Simulation summary

Q: What does r2SCAN meta-GGA give for the Zr-In-Sn compound Zr₆InSn (P6̄m2)?
A: The absorption cross section per unit volume of a small sphere in water from 400 to 700 nm is 15 μm²/μm³ and the absorption cross section per unit volume of a small sphere in water from 700 to 1350 nm is 4.7 μm²/μm³.

Task: estimate the r2SCAN meta-GGA result for Mg₂TiTaN₄ (magnesium titanium tantalum nitride) (P2/m).
Answer: absorption cross section per unit volume of a small sphere in water from 400 to 700 nm 4.4 μm²/μm³ and absorption cross section per unit volume of a small sphere in water from 700 to 1350 nm 18 μm²/μm³